Calculated properties

## BaSrTaMoO₆ in P4/nmm, No. 129
r2SCAN results
density ρ: 7.38 g/cm^3
E_hull (compound itself excluded from the hull): 11 meV/atom
energy of cohesion: 6.42 eV atom⁻¹

## RbBi2F7 in Pmmn
PBEsol results
density ρ: 5.84 g/cm^3

## thorium ditelluride (ThTe₂) in R3̄m, No. 166
r2SCAN+rVV10 results
density ρ: 6.65 g/cm^3
E_hull (compound itself excluded from the hull): 85 meV/atom
energy of cohesion: 5.13 eV atom⁻¹

## Li₂HgO₂ in I4/mmm, No. 139
r2SCAN results
density ρ: 7.09 g/cm^3
E_hull (compound itself excluded from the hull): -7 meV/atom
energy of cohesion: 3.22 eV atom⁻¹

## PbF2 in P-62m
PBE results
density ρ: 8.38 g/cm^3
E_hull (compound itself excluded from the hull): 47 meV/atom
energy of cohesion: 4.08 eV atom⁻¹
experiment: PbF2 (phase not stated): density 8.44 g/cm³ (298 K), cohesive energy 244.2 kcal/mol

## Tb₅OsIr in Cc, No. 9
r2SCAN results
density ρ: 10.71 g/cm^3
E_hull (compound itself excluded from the hull): -5 meV/atom
density of states at the Fermi level: 0.76 per eV per atom

## Ba₂CdAs₂ in Cmc2₁, No. 36
r2SCAN+rVV10 results
density ρ: 5.53 g/cm^3
E_hull (compound itself excluded from the hull): -60 meV/atom
energy of cohesion: 3.54 eV atom⁻¹

## distrontium nitride (Sr₂N) in P3̄m1, No. 164
PBEsol results
density ρ: 3.66 g/cm^3
density of states at the Fermi level: 0.31 per eV per atom
experiment: Sr2N (R-3m): density 3.547 g/cm³ (X-ray)